First-principles data

r²SCAN predicts that PtCu9Au2 (P4/mmm) has a mean Bader effective charge QB of Pt of -0.70 e, a mean Bader effective charge QB of Cu of 0.21 e and a mean Bader effective charge QB of Au of -0.57 e.